formula & symmetry & case & functional & in-plane ρ_0 × λ (⊥ c) [10⁻¹⁶ Ω m²] & c-axis resistivity scaling figure of merit (ρ_0λ) [10⁻¹⁶ Ω m²] \\
\hline
PtPdAgGa & P4mm, tetragonal & in the PtPdAgAl lattice & GGA-PBEsol & 13.13 & 9.036 \\